DFT-r2SCAN predicts that ZnBeS2 (zinc beryllium sulfide) (R3m) has an energy separation between the two highest valence bands of 0.00 eV.

r²SCAN+U+rVV10 predicts that CsTi2Cl7 (cesium titanium chloride) (P2/c) has an electron effective mass for density of states calculations of 7.3 m_0, an effective density of states in the conduction band at 300 K of 4.9e+20 cm⁻³, a splitting between the lowest CB and the next like-spin CB of 0.00 eV, a mdh* of 21 m_0, an effective valence band density of states (300 K) of 2.4e+21 cm⁻³ and an energy separation to the next valence band of the same spin of 0.00 eV.

r²SCAN + spin-orbit coupling gives Fe8N (I4/mmm) a MAE per unit volume of 0.69 MJ/m³, a magnetocrystalline anisotropy energy of 0.054 meV per magnetic atom, a magnetic anisotropy field HK of 0.71 T, a κ (magnetic hardness) of 0.38, a theoretical maximum energy product of 971 kJ/m³ and a spin magnetization μ₀M of 2.43 T. Measurements on Fe8N (I4/mmm) find a magnetic anisotropy constant of 1 MJ/m³ (298 K) and a saturation magnetisation of 2.3 T (α'', bulk material).

r²SCAN+U+rVV10 predicts that Cs2VCl6 (cesium vanadium chloride) (I4/mmm) has a formation energy per atom of -1.83 eV atom⁻¹.